Calculated properties

[PBEsol+DMFT] PtNi8 [I4/mmm]: electronic specific heat coefficient = 158.22 mJ/(mol K²)
[PBEsol+DMFT] ordered CoGa0.8Al0.2 [P4/mmm]: electronic specific heat coefficient = 2.906 mJ/(mol K²)
[PBEsol+DMFT] VNi5 [Cmmm]: electronic specific heat coefficient = 19.368 mJ/(mol K²)
[PBEsol+DMFT] Hf2VSe4Te2 [P3m1] (remark: doubtful: the k-mesh, or the interpolation on it, may be too coarse): electronic specific heat coefficient = 44.118 mJ/(mol K²)
[PBEsol+DMFT] TaNi2Al5 [I4/mmm], pressure: 6 GPa: electronic specific heat coefficient = 4.968 mJ/(mol K²)
[PBEsol+DMFT] ZrVCu2Ge4 [P4mm]: electronic specific heat coefficient = 6.192 mJ/(mol K²)
[PBEsol+DMFT] Ni4Cu [I4/mmm]: electronic specific heat coefficient = 86.55 mJ/(mol K²)
[PBEsol+DMFT] CuNi3Sn3 [Cm]: electronic specific heat coefficient = 8.470 mJ/(mol K²)
[PBEsol+DMFT] Ti2TaW6 [C2/m]: electronic specific heat coefficient = 20.574 mJ/(mol K²)
[PBEsol+DMFT] TaCrN [P31m]: electronic specific heat coefficient = 6.519 mJ/(mol K²)
[PBEsol+DMFT] LaCoSi [P4/nmm]: electronic specific heat coefficient = 10.251 mJ/(mol K²)
[PBEsol+DMFT] CoNi4Ru3 [Cmm2]: electronic specific heat coefficient = 43.160 mJ/(mol K²)
[PBEsol+DMFT] cubic Laves phase NbCr2, uniaxially strained by +1% along [110]: electronic specific heat coefficient = 10.761 mJ/(mol K²)
[PBEsol+DMFT] Co6Ga2Al4ZnIn [C2/m]: electronic specific heat coefficient = 51.49 mJ/(mol K²)
[PBEsol+DMFT] CaMnRuP2 [F222]: electronic specific heat coefficient = 17.750 mJ/(mol K²)
[PBEsol+DMFT] Ni3Sn2Sb2 [Cm], (010) face, 4.0-Å-thick slab: electronic specific heat coefficient = 8.568 mJ/(mol K²)